First-principles data

compound & symmetry & functional & volume of the unit cell (48 atoms) [Å³] \\
\hline
Hf2Cr4Al3C3 & C2/c, no. 15 & r2SCAN meta-GGA & 601.9 \\